With MACE-MPA-0 (machine-learned potential), we obtain for monoclinic ScInGaAlN$_{4}$ [P2/m] a unit cell volume of 85.23 Å³ and a number of formula units Z of 1. Calculations on orthorhombic MgPb$_{3}$S$_{3}$Se [Pmmm] with DFT (r2SCAN) yield a unit cell volume of 203.2 Å³ and a number of atoms in the cell of 8. With DFT (r2SCAN), we obtain for La2PuTaN5 [Cmc21] a unit cell volume (36 atoms) of 554.8 Å³. With DFT (r2SCAN), we obtain for MgAg4Ga [P4/mmm] a unit cell volume (Z = 1) of 104.2 Å³. With hybrid DFT (HSE06), we obtain for NaLi3Cu4S4 [C2/m] a unit cell volume of 374.6 Å³, a number of formula units Z of 2 and a volume per atom of 15.61 Å³. With hybrid DFT (HSE06), we obtain for orthorhombic CaO$_{3}$ [Aea2] a unit cell volume (16 atoms) of 196.6 Å³. With DFT (r2SCAN), we obtain for tetragonal Y$_{5}$Ir$_{2}$Au [I4/mcm] a unit cell volume of 782.7 Å³ and a number of atoms in the cell of 32. With DFT (r2SCAN), we obtain for L12 Pt$_{3}$Sn [Pm-3m] a unit cell volume (Z = 1) of 65.24 Å³. Calculations on orthorhombic Pb$_{2}$GeSeTe$_{2}$ [Imm2] with DFT (r2SCAN) yield a unit cell volume of 372.8 Å³ and a number of atoms in the cell of 12. With DFT-PBE, we obtain for orthorhombic SrRuO$_{3}$ [Imma] a unit cell volume (Z = 4) of 249.0 Å³. Calculations on trigonal ordered Al$_{0.75}$Ga$_{0.25}$N [P3m1] with PET-OMat-S (machine-learned potential) yield a unit cell volume of 87.26 Å³ and a number of atoms in the cell of 8. With DFT (r2SCAN), we obtain for La2CuAuGa4 [Amm2] a unit cell volume (16 atoms) of 339.0 Å³. With DFT-PBEsol, we obtain for triclinic TaW [P-1] a unit cell volume (16 atoms) of 264.5 Å³ and a volume per atom of 16.53 Å³. With DFT (r2SCAN), we obtain for orthorhombic Mg$_{2}$PaPuO$_{8}$ [Cmmm] a unit cell volume (Z = 2) of 303.4 Å³ and a volume per atom of 12.64 Å³. With DFT-PBE, we obtain for matlockite-type BaFCl a unit cell volume (Z = 2) of 144.6 Å³. With DFT (LDA), we obtain for tetragonal CoNiTaSi [P4mm] a unit cell volume of 48.23 Å³ and a number of atoms in the cell of 4. Calculations on monoclinic Na$_{2}$In$_{2}$GeS$_{6}$ [Cc] with DFT (r2SCAN) yield a unit cell volume of 1137 Å³ and a number of formula units Z of 4. With PBEsol+D3, we obtain for hexagonal In$_{2}$GaAlO$_{6}$ [P-6m2] a unit cell volume of 113.1 Å³ and a number of formula units Z of 1. Calculations on trigonal Al$_{2}$NP [P3m1] with DFT-PBE yield a unit cell volume of 60.99 Å³ and a number of formula units Z of 1. With DFT-PBEsol, we obtain for cubic ordered CoAl$_{1.5}$Ga$_{0.5}$ [Pn-3m] a unit cell volume (12 atoms) of 175.3 Å³. Calculations on monoclinic CaPbHgO$_{4}$ [P2/m] with DFT (r2SCAN) yield a unit cell volume (Z = 2) of 195.9 Å³. With vdW-DF3-opt1, we obtain for monoclinic CuHg$_{2}$InSe$_{4}$ [Cm] a unit cell volume of 426.0 Å³, a number of formula units Z of 2 and a volume per atom of 26.63 Å³. Calculations on tetragonal K$_{2}$OsO$_{2}$Br$_{4}$ [I4/mmm] with DFT-PBEsol yield a unit cell volume of 480.0 Å³, a number of formula units Z of 2 and a volume per atom of 26.66 Å³. Calculations on cubic Na$_{2}$YAgBr$_{6}$ [Fm-3m] with DFT (r2SCAN) yield a unit cell volume of 1370 Å³ and a number of atoms in the cell of 40.